First-principles data

## Cd3Hg2SSe4 (space group R3m), +1% uniaxial strain along [0001]
r²SCAN results
E(ε) − E(0): 0.474 meV per atom
axial stress under uniaxial loading (tensile positive): 0.599 GPa

## In5As4Sb (space group R3m, rhombohedral), uniaxial ε_[11-20] = +1.5%, ε_⊥ = 0
PBEsol results
E(ε) − E(0): 1.690 meV per atom
axial stress under uniaxial loading (tensile positive): 1.259 GPa

## Zr3TiS4Se4 (space group P3m1, trigonal), uniaxial ε_[1-100] = +1%, ε_⊥ = 0
r²SCAN+D3(BJ) results
E(ε) − E(0): 0.857 meV per atom
axial stress under uniaxial loading (tensile positive): 1.289 GPa

## MoTi2Zr2C4 (space group Cm, monoclinic), biaxial ε_∥ = -1.5%, (001) plane
PET-MAD-S 1.6 (machine-learned potential) results
E(ε) − E(0): 8.103 meV per atom
average in-plane stress (tensile positive): -7.060 GPa

## InLi6Ba2 (space group P-3m1, trigonal), uniaxial strain ε = +3% along [0001]
PET-OMat-S (machine-learned potential) results
E(ε) − E(0): 1.567 meV per atom
axial stress under uniaxial loading (tensile positive): 0.558 GPa

## PtNiTa (space group C2/m, monoclinic), biaxial ε_∥ = +1%, (001) plane
CHGNet 0.3.0 (machine-learned potential) results
E(ε) − E(0): 1.148 meV per atom
average in-plane stress (tensile positive): 1.206 GPa

## CsPdBr3 (space group C2/m), +1.5% biaxial strain in the (100) plane
r²SCAN+D3(BJ)-ATM results
E(ε) − E(0): 0.776 meV per atom
average in-plane stress (tensile positive): 0.229 GPa

## CdCu2SiS2Te2 (space group C2, monoclinic), uniaxial strain ε = +1% along [001]
BEEF-vdW results
E(ε) − E(0): 0.283 meV per atom
axial stress under uniaxial loading (tensile positive): 0.406 GPa

## BiRb2CsF6 (space group R3, rhombohedral), biaxial ε_∥ = +0.5%, (0001) plane
r²SCAN results
E(ε) − E(0): 0.174 meV per atom
average in-plane stress (tensile positive): 0.243 GPa

## Ag6CaGe2 (space group P4/mmm, tetragonal), (001) biaxial strain, ε_∥ = +2%, ε_⊥ = 0
PET-OMat-S (machine-learned potential) results
E(ε) − E(0): 6.314 meV per atom
average in-plane stress (tensile positive): 2.443 GPa

## BaMgAsBr (space group P4/nmm), -1% biaxial strain in the (110) plane
PET-OMAD-S (machine-learned potential) results
E(ε) − E(0): 1.188 meV per atom
average in-plane stress (tensile positive): -0.689 GPa

## C7H5P (space group Pc, monoclinic), uniaxial strain ε = +1% along [010]
rVV10 results
E(ε) − E(0): 0.037 meV per atom
axial stress under uniaxial loading (tensile positive): 0.058 GPa

## rock-salt GaN, biaxial ε_∥ = +4.5%, (110) plane
PBEsol results
E(ε) − E(0): 57.58 meV per atom
average in-plane stress (tensile positive): 20.07 GPa

## wolframite-type InVO4 (space group P2/c), -1.5% biaxial strain in the (100) plane
r²SCAN+SOC results
E(ε) − E(0): 4.062 meV per atom
average in-plane stress (tensile positive): -3.999 GPa

## AlAu6La2 (space group P-3m1, trigonal), uniaxial strain ε = +1.6% along [0001]
r²SCAN results
remark: doubtful
E(ε) − E(0): 1.124 meV per atom

## AlGa7As2Sb6 (space group Pm, monoclinic), biaxial ε_∥ = +2.4%, (001) plane
LDA results
E(ε) − E(0): 8.059 meV per atom
average in-plane stress (tensile positive): 2.025 GPa

## NbP2 (space group C2/m, monoclinic), biaxial ε_∥ = +0.5%, (001) plane
r²SCAN results
E(ε) − E(0): 0.759 meV per atom
average in-plane stress (tensile positive): 1.525 GPa

## CdSiF6 (space group R-3, rhombohedral), biaxial ε_∥ = +2%, (10-10) plane
SevenNet-0 (machine-learned potential) results
E(ε) − E(0): 2.112 meV per atom
average in-plane stress (tensile positive): 1.216 GPa

## AlZnScO4 (space group R3m, rhombohedral), uniaxial ε_[0001] = +2.4%, ε_⊥ = 0
PBEsol results
E(ε) − E(0): 5.185 meV per atom
axial stress under uniaxial loading (tensile positive): 6.902 GPa

## Hg2SeTe (space group P3m1), +2.25% uniaxial strain along [1-100], other dimensions held
PET-OMAD-S (machine-learned potential) results
E(ε) − E(0): 3.081 meV per atom
axial stress under uniaxial loading (tensile positive): 1.348 GPa

## ZrCo5NiGe6 (space group Cmm2), -2% biaxial strain in the (010) plane
MACE-MPA-0 (machine-learned potential) results
E(ε) − E(0): 12.98 meV per atom
average in-plane stress (tensile positive): -8.107 GPa

## SiO2 (space group Ibam, orthorhombic), biaxial ε_∥ = -3.6%, (010) plane
PBEsol results
E(ε) − E(0): 8.961 meV per atom
average in-plane stress (tensile positive): -3.146 GPa

## SrRu2O6 (space group P-31m), +1.5% biaxial strain in the (11-20) plane
PET-OMAD-S+D3(BJ) (machine-learned potential) results
E(ε) − E(0): 2.028 meV per atom
average in-plane stress (tensile positive): 1.738 GPa

## cubic PbCsCl3, (001) biaxial strain, ε_∥ = +1%, ε_⊥ = 0
r²SCAN results
E(ε) − E(0): 1.098 meV per atom
average in-plane stress (tensile positive): 0.625 GPa

## LaSrAsS (space group R3m, rhombohedral), strained +3.6% in shear between [11-20] and [0001]
r²SCAN results
E(ε) − E(0): 4.970 meV per atom
shearing stress (τ): 1.522 GPa

## 6H-ZnS (space group P63mc, hexagonal), uniaxial strain ε = +1.5% along [11-20]
SevenNet-l3i5 (machine-learned potential) results
E(ε) − E(0): 1.130 meV per atom
axial stress under uniaxial loading (tensile positive): 1.192 GPa

## Al6Co6Ti (space group Immm, orthorhombic), (001) biaxial strain, ε_∥ = +2%, ε_⊥ = 0
EAM (force field) results
remark: doubtful: it relaxed to a cell whose proportions differ from the given one's by over 8%
E(ε) − E(0): 6.492 meV per atom
average in-plane stress (tensile positive): 3.436 GPa

## ZnBa2O3 (space group Immm, orthorhombic), uniaxial ε_[100] = +2%, ε_⊥ = 0
rigid-ion Morse (force field) results
E(ε) − E(0): 2.064 meV per atom
axial stress under uniaxial loading (tensile positive): 1.866 GPa

## Pt4Fe2MoCu (space group P4/mmm, tetragonal), (001) biaxial strain, ε_∥ = +1.5%, ε_⊥ = 0
CHGNet 0.3.0 (machine-learned potential) results
E(ε) − E(0): 5.327 meV per atom
average in-plane stress (tensile positive): 4.095 GPa

## AlNiTi6 (space group Pm-3, cubic), (001) biaxial strain, ε_∥ = +1%, ε_⊥ = 0
PET-OMAD-S (machine-learned potential) results
E(ε) − E(0): 2.574 meV per atom
average in-plane stress (tensile positive): 2.657 GPa

## Mo2Cr2C3 (space group C2/m), +1.5% uniaxial strain along [010]
SevenNet-l3i5 (machine-learned potential) results
E(ε) − E(0): 1.241 meV per atom
axial stress under uniaxial loading (tensile positive): 2.399 GPa

## Ag2SrGeS4 (space group Pmn21, orthorhombic), (100) biaxial strain, ε_∥ = +3%, ε_⊥ = 0
PET-OMat-S+D3(BJ) (machine-learned potential) results
remark: doubtful: it relaxed to a cell whose proportions differ from the given one's by over 8%
E(ε) − E(0): 9.477 meV per atom
average in-plane stress (tensile positive): 2.027 GPa